Calculated properties

According to HSE06+D3(BJ), ordered Si0.5Ge0.5S2 (I4_1/a) has a volume of the unit cell of 497.8 Å³ and a number of atoms in the cell of 24.

According to r2SCAN+U, Mg4Ni3Mn5O16 (P2/m) has a cell volume of 291.8 Å³, a number of atoms in the cell of 28 and a volume per atom of 10.42 Å³.